r2SCAN gives a neutral Cu vacancy in Sc5TiCu6 in Immm (site 8l at 0 0.27 0.16, Cu-rich) a formation enthalpy of 1.16 eV.
HSE06 predicts that the C_Al–C_Al center in sapphire (alumina) (remark: C_Al–C_Al(-6) may not be converged) has a spin magnetic moment in the -6 charge state of 0 μB.
r2SCAN predicts that Pr4Si2O7Se3 in I4_1/amd has a nearest-neighbour Si–O distance of 1.63 Å, a nearest-neighbour Pr–O distance of 2.41 Å and a nearest-neighbour Pr–Se distance of 2.97 Å.
r2SCAN gives GeF3 in R-3 an effective mass of electrons of 0.89 m_e.
r2SCAN with HSE06 band edges predicts that the point defect F_O in kotoite-type magnesium orthoborate (Wyck. 8h, x/a = 0.2, y/b = 0.7, z/c = 0.36) has an emission FWHM at room temperature for hole capture in charge state -1 of 1.08 eV.
r2SCAN + SOC gives lithium nickel chloride (LiNiCl4) in P-1 an orbital moment of Ni with magnetisation in the [1 −0.17 0.40] direction of 0.025 μB and an orbital moment of Ni with magnetisation in the [1 0.30 −0.72] direction of 0.058 μB.
PBEsol predicts that mercury zinc telluride (Hg2ZnTe3) in Immm has a V/N of 25.6 A^3/atom.
r2SCAN predicts that a random alloy of Cd0.893Mg0.107SiAs2 in I-42d has a ΔH_mix of -0.2 meV atom⁻¹, a regular-solution interaction parameter of -0.010 eV per shared site, a theoretical density of 4.88 g/cc and a volume in excess of the Vegard's law prediction of 0.0 %.
r2SCAN gives HfPdIn intermetallic in P-62m a ΔEf of -0.60 eV/atom.
HSE06 predicts that the (110) surface of MnFe3Ni intermetallic in I4mm (7.9 Å thick film) has a N(E) within ~0.2 eV of EF of 0.232 states/eV per atom, a spin polarization ratio near the Fermi energy of -14.40 % and a highest spin magnetic moment among all atomic sites of 3.715 μB.
PBEsol predicts that PbBa2Si2O7 in I4/mmm (under 10 GPa) has a hole effective mass (harmonic mean over directions) of 1.093 m_e.
r2SCAN gives palladium zinc selenide (Pd5ZnSe) in P4/mmm a ħω_max of 31 meV.